Computed values

| Compound | Symmetry | System | Theory | Remark | Result |
|---|---|---|---|---|---|
| Zr3Zn | P4/mmm | - | DFT-r2SCAN | - | formation enthalpy -0.13 eV atom⁻¹ |
| Ta₄Os | #87 | - | r²SCAN+rVV10 | - | average volume per atom 16.9 Å^3/atom |
| Ta₈Nb₂Al | #2 | - | DFT-r2SCAN | - | magnitude of CQ(Al) 7.25 MHz; highest pure quadrupole resonance frequency of aluminum 2.17 MHz |
| Rb₂MoI₂Cl₄ | #139 | - | r²SCAN+U+rVV10 | - | Neel temperature 17 K; magnetic transition temperature (MFA) 22 K; Weiss constant θ -23 K; energy span of the magnon dispersion 5.9 meV; largest spin-wave velocity 4.7 km/s; slowest magnon speed 3.2 km/s |
| V₃AuC₂ | #164 | no spin | DFT-r2SCAN | - | crystal density 9.18 g/cm^3; cohesive energy (E_coh) 5.95 eV atom⁻¹; density of states at the Fermi energy 0.475 per eV per atom |
| ScHfAl₂ | #65 | - | DFT-r2SCAN | - | unscreened plasma energy of the conduction electrons 4.19 eV; lowest principal unscreened plasma frequency 4.06 eV; position of the lowest plasmon resonance 15.57 eV; plasmonic figure of merit −ε′/ε″ at 633 nm 0.04; solar absorptance of an opaque sample 43 %; fraction of daylight transmitted by a 10-nm-thick film 27 % |
| Ag₃Zn₃Al | #176 | - | DFT-r2SCAN | - | Ag 4d PDOS at EF (states/eV/Ag atom) 0.052; Zn 3d PDOS at EF (states/eV/Zn atom) 0.006; Al 3p PDOS at EF (states/eV/Al atom) 0.53 |
| InGaAl₅Sb₆As | #1 | - | TASK | - | calculated difference between the minimum direct gap and the fundamental gap with the TASK functional 0.29 eV |
| SrHg | #221 | - | DFT-r2SCAN | - | reflectance at a wavelength of 450 nm 60 %; reflectance at a wavelength of 550 nm 67 %; reflectance at a wavelength of 633 nm 71 %; reflectance at a wavelength of 650 nm 72 % |
| TiSn₇O₁₆ | #71 | Al substituting for Ti (Al_Ti) | r²SCAN with HSE06 band edges | further charges may be stable | (0/-) charge transition level above the VBM 0.94 eV; (0/-) charge transition level below the CBM 2.45 eV |
| ScPO₄·2H₂O | #14 | - | DFT-r2SCAN | - | density of states effective mass for electrons 9.6 m0; Nc at 300 K 7.5e+20 cm^-3; ΔE to next CB 0.00 eV; hole eff. mass 5.0 m0; valence-band density-of-states effective mass 5.8 m0; effective density of states in the valence band at 300 K 3.5e+20 cm^-3 |
| BiInTeO₆ | #163 | - | DFT-r2SCAN | - | static dielectric constant κ 25.0 |